Calculated properties

With r²SCAN, we obtain for LiBH$_{4}$ (#62) an electron density-of-states effective mass of 2.3 mₑ, an effective density of states in the conduction band at room temperature of 8.5e+19 per cm³, a ΔE to next CB of 0.00 eV, an effective mass (holes) of 2.6 mₑ, a hole density-of-states effective mass of 3.0 mₑ and a N$_{v}$ at room temperature of 1.3e+20 per cm³.
With r2SCAN+U, we obtain for MnCs$_{2}$F$_{5}$ (#123) (at 300 K) a median phonon group velocity (heat-carrying modes, κ$_{max}$ direction) of 1.8 km/s and a median phonon lifetime (heat-carrying modes, κ$_{max}$ direction) of 1.6 ps.
Calculations on MgCa$_{2}$Sr$_{3}$ (#65) with r²SCAN yield a plasma frequency of 2.47 eV, an rms band velocity at the Fermi level of 2.92 ×10⁵ m/s, an electrical resistivity times electron MFP of 26.1 ×10⁻¹⁶ Ω m², a lowest free-carrier plasma energy of 2.19 eV, a maximum plasma energy ħω_p of 2.62 eV and a product of bulk resistivity and mean free path (ρ$_{0λ}$) along the optimal axis of 23.5 ×10⁻¹⁶ Ω m².
With r²SCAN, we obtain for GaAl$_{3}$N$_{2}$PAs (#8) a density of 3.836 g/cm3, a ⟨d$_{NN}$⟩ of 2.076 Å, a lattice constant a of 7.013 Å, a lattice parameter b of 7.098 Å, a cell parameter along the c axis of 6.063 Å and an angle β between the conventional lattice vectors a and c of 125.3 degrees.
Calculations on AuFe$_{2}$Br$_{8}$ (#12) with r2SCAN+U+rVV10 shifted to the HSE06 gap yield a long-wavelength index of refraction of 2.34, a high-frequency dielectric constant of 5.50, a 589 nm refractive index of 2.67, a long-wavelength Δn of 0.337, a Δn at 589 nm of 0.762 and a threshold energy for direct absorption of 1 per micrometer of 1.18 eV.
With r2SCAN+U, we obtain for Bi3Cu2Sb3O14 (C2/m) an enthalpy of formation of -1.42 eV per atom.
Calculations on Bi$_{2}$Zr (#12) with r2SCAN+rVV10 yield an unscreened Drude plasma energy of 2.63 eV, a lowest unscreened intraband plasma energy over electric-field directions of 2.23 eV, a lowest volume plasmon energy E$_{p}$ of 15.67 eV, an α$_{s}$ (opaque sample) of 45 %, a visible light transmittance of a 10 nm film of 21 % and a spectral width of the indefinite-permittivity range of 0.00 eV.
With HSEsol+SOC, we obtain for Sn$_{4}$Cu$_{2}$La$_{3}$ (#12) a calculated band-gap energy of 0.00 eV.
Calculations on a MgCu$_{2}$(100) [Fd$\bar{3}$m]/ZrO$_{2}$(001) [P4$_{2}$/nmc] stack with r2SCAN+rVV10 (remark: this method failed a lab check: work of separation) yield a work of separation (WoS) of 1.35 J/m².
With r2SCAN+rVV10, we obtain for Bi$_{7}$In$_{12}$Mg (#148) a density of states at the Fermi level with spin-orbit coupling of 0.37 per eV per atom.
With r²SCAN, we obtain for ZnMgC$_{4}$N$_{4}$S$_{4}$ (#82) (remark: doubtful) an effective mass of electrons of 7.98 mₑ.
Calculations on WPt2 (Immm) (+2% biaxial strain in the (001) plane) with HSE12 yield a density of states N(E) averaged over approximately E$_{F}$ ± 0.2 eV of 0.385 states/eV per atom, a Fermi velocity averaged over the Fermi surface of 7.559 10⁵ m/s, a total energy per atom referenced to zero strain of 23.60 meV/atom and a mean in-plane stress (negative in compression) of 12.19 GPa.